1. Ba5SrB2P2O6 in P-6m2, hexagonal: r²SCAN frequency of the highest optical mode at Γ in the computed cell 1217 cm-1, alloy formation enthalpy from the P63/mmc parent compounds Sr3BPO3 and Ba3BPO3 1.567 meV per atom
2. Ag2CoSnS4 in I-42m, tetragonal, under biaxial strain of -0.8% in the (100) plane: SevenNet-l3i5 (machine-learned potential) frequency of the highest optical mode at Γ in the computed cell 283.6 cm-1, strain-induced change in total energy 0.372 meV per atom, average of the two in-plane principal stresses (tension taken as positive) -0.318 GPa
3. In2GaAlSbAs3 in P1: HSE frequency of the highest optical mode at Γ in the computed cell 345.4 cm-1, alloy formation enthalpy from the I-4 parent compounds In2GaAlAs4 and In2GaAlSb4 16.09 meV per atom
4. Cu3InTiSe4 in P-43m: MACE-MPA-0 (machine-learned potential) frequency of the highest optical mode at Γ in the computed cell 296.4 cm-1
5. HfTi2S6 in C2/m: HSE06+D3(BJ) frequency of the highest optical mode at Γ in the computed cell 391.8 cm-1
6. Ca3NbVO8 in Cm, monoclinic: r²SCAN+D3(BJ) frequency of the highest optical mode at Γ in the computed cell 920.1 cm-1
7. BaCaScTaO6 in F-43m: GGA-PBEsol frequency of the highest optical mode at Γ in the computed cell 853.2 cm-1
8. ZrSSe in P3m1, trigonal: rVV10 frequency of the highest optical mode at Γ in the computed cell 295.5 cm-1
9. CsRbK2Au2Sb2 in Pm: r²SCAN frequency of the highest optical mode at Γ in the computed cell 175.2 cm-1, alloy formation enthalpy from the Ama2 parent compounds RbKAuSb and CsKAuSb 0.833 meV per atom
10. SiGe3O8 in P1, triclinic: r²SCAN frequency of the highest optical mode at Γ in the computed cell 1046 cm-1, alloy formation enthalpy from the I-4 parent compounds SiO2 and GeO2 7.475 meV per atom
11. Mg6Hg4SeSTe8 in Pm, monoclinic: PET-OMAD-S (machine-learned potential) frequency of the highest optical mode at Γ in the computed cell 270.7 cm-1, alloy formation enthalpy from the R3m parent compounds Mg3Hg2STe4 and Mg3Hg2SeTe4 -1.022 meV per atom
12. tetragonal WO3 in P4/ncc, tetragonal, under biaxial strain of -1% in the (001) plane: MACE-MPA-0 (machine-learned potential) frequency of the highest optical mode at Γ in the computed cell 1035 cm-1, strain-induced change in total energy 1.304 meV per atom, average of the two in-plane principal stresses (tension taken as positive) -1.567 GPa